DFT results

SrMn$_2$(PO$_4$)$_2$ (space group R$\bar{3}$, rhombohedral) | r2SCAN+U | mean local plus induced spin moment per Mn atom: 5 Bohr magnetons
Y3IrO7 (space group Cmcm) | r²SCAN | mean local plus induced spin moment per Ir atom: 1.9 Bohr magnetons
Sr$_3$FeTa$_2$O$_9$ (space group C2/m, monoclinic) | r2SCAN+U | mean local plus induced spin moment per Fe atom: 4 Bohr magnetons
GdBr2Cl (space group C2/m) | r2SCAN+rVV10 | mean local plus induced spin moment per Gd atom: 7 Bohr magnetons
K$_2$CuPt$_2$O$_6$ (space group C2/m, monoclinic) | r2SCAN+U | mean local plus induced spin moment per Cu atom: 1 Bohr magnetons
Ra$_2$FeWO$_6$ (space group I4/mmm, tetragonal) | r2SCAN+U | mean local plus induced spin moment per Fe atom: 4 Bohr magnetons
Ra$_3$EuTa$_2$O$_9$ (space group P$\bar{3}$m1, trigonal) | r2SCAN+U | mean local plus induced spin moment per Eu atom: 6.99 Bohr magnetons
Gd3MgAlS7 (space group P63) | r²SCAN | mean local plus induced spin moment per Gd atom: 7 Bohr magnetons
Rb$_2$KAgF$_6$ (space group I4/m, tetragonal) | r²SCAN | mean local plus induced spin moment per Ag atom: 2 Bohr magnetons
HfTi (space group Cmcm, orthorhombic) | r²SCAN | mean local plus induced spin moment per Ti atom: 0.17 Bohr magnetons
MnScInS$_3$ (space group Pnma, orthorhombic) | r²SCAN | mean local plus induced spin moment per Mn atom: 4.86 Bohr magnetons
NiGa(BO3)2 (space group P-1) | r2SCAN+U | mean local plus induced spin moment per Ni atom: 1 Bohr magnetons
NiGeIrO$_6$ (space group P$\bar{3}$1c, trigonal) | r²SCAN | mean local plus induced spin moment per Ni atom: 1.87 Bohr magnetons | mean local plus induced spin moment per Ir atom: 2.47 Bohr magnetons
Sc$_5$CrRu$_6$ (space group Immm, orthorhombic) | r²SCAN | mean local plus induced spin moment per Cr atom: 1.37 Bohr magnetons
Pd (palladium) | r²SCAN | mean local plus induced spin moment per Pd atom: 0.41 Bohr magnetons
Fr$_2$TaAt$_6$ (space group I4/mmm, tetragonal) | r2SCAN+rVV10 | mean local plus induced spin moment per Ta atom: 1 Bohr magnetons
TaCoRh (space group P63/mmc) | r²SCAN | mean local plus induced spin moment per Co atom: 0.81 Bohr magnetons
BaCaEuSb$_2$ (space group Cmc2$_1$, orthorhombic) | r2SCAN+U | mean local plus induced spin moment per Eu atom: 6.95 Bohr magnetons
Y$_2$Mo$_2$O$_7$ (space group I4$_1$/a, tetragonal) | r2SCAN+U | mean local plus induced spin moment per Mo atom: 2 Bohr magnetons
VCrFeSi (space group F$\bar{4}$3m, cubic) | r²SCAN | mean local plus induced spin moment per V atom: 0.60 Bohr magnetons | mean local plus induced spin moment per Cr atom: 1.08 Bohr magnetons | mean local plus induced spin moment per Fe atom: 0.52 Bohr magnetons
NiSO4 (space group P21/m) | r2SCAN+U+rVV10 | mean local plus induced spin moment per Ni atom: 2 Bohr magnetons
Fe$_2$AlGe (space group Pm$\bar{3}$m, cubic) | r²SCAN | mean local plus induced spin moment per Fe atom: 1.2 Bohr magnetons
Hf$_2$Co$_2$Ir (space group P4/mbm, tetragonal) | r²SCAN | mean local plus induced spin moment per Co atom: 0.64 Bohr magnetons
Rb$_3$NaCd$_2$F$_9$ (space group P$\bar{3}$m1, trigonal) | r²SCAN | mean local plus induced spin moment per Cd atom: 0.18 Bohr magnetons